r2SCAN meta-GGA run on ScNi2Ga (Fm-3m) finished: resistivity temperature coefficient α at 300 K = 0.35 % per K, 77 K resistivity = 3.8 uOhm cm, 8 nm wire resistivity at 300 K along the best of three axes = 26 uOhm cm, 300 K current-weighted mean free path of conduction electrons = 4.9 nm, Drude scattering time τ at 300 K = 8.5 fs, κel at 300 K from the Wiedemann–Franz relation = 37 W/m-K
PBEsol + spin-orbit coupling run on Hf3Cu4Si2 (P-62m, #189) finished: resistivity temperature coefficient α at 300 K = 0.37 % per K, 77 K resistivity = 9.4 uOhm cm, 8 nm wire resistivity at 300 K along the best of three axes = 85 uOhm cm, 300 K current-weighted mean free path of conduction electrons = 5.3 nm, Drude scattering time τ at 300 K = 16 fs, κel at 300 K from the Wiedemann–Franz relation = 12 W/m-K
r2SCAN meta-GGA run on Y3MgRh4 (R-3m, #166) finished: resistivity temperature coefficient α at 300 K = 0.35 % per K, 77 K resistivity = 1.1 uOhm cm, 8 nm wire resistivity at 300 K along the best of three axes = 27 uOhm cm, 300 K current-weighted mean free path of conduction electrons = 27 nm, Drude scattering time τ at 300 K = 33 fs, κel at 300 K from the Wiedemann–Franz relation = 120 W/m-K
r2SCAN meta-GGA run on Ta2Ge (I4/mcm, #140) finished: resistivity temperature coefficient α at 300 K = 0.35 % per K, 77 K resistivity = 11 uOhm cm, 8 nm wire resistivity at 300 K along the best of three axes = 52 uOhm cm, 300 K current-weighted mean free path of conduction electrons = 3.0 nm, Drude scattering time τ at 300 K = 6.1 fs, κel at 300 K from the Wiedemann–Franz relation = 13 W/m-K
PBEsol + spin-orbit coupling run on NiSbSe (P213, #198) finished: resistivity temperature coefficient α at 300 K = 0.36 % per K, 77 K resistivity = 4.7 uOhm cm, 8 nm wire resistivity at 300 K along the best of three axes = 66 uOhm cm, 300 K current-weighted mean free path of conduction electrons = 8.9 nm, Drude scattering time τ at 300 K = 17 fs, κel at 300 K from the Wiedemann–Franz relation = 25 W/m-K
r2SCAN meta-GGA run on MgPt5As (P4/mmm, #123) finished: resistivity temperature coefficient α at 300 K = 0.35 % per K, 77 K resistivity = 3.0 uOhm cm, 8 nm wire resistivity at 300 K along the best of three axes = 34 uOhm cm, 300 K current-weighted mean free path of conduction electrons = 14 nm, Drude scattering time τ at 300 K = 17 fs, κel at 300 K from the Wiedemann–Franz relation = 48 W/m-K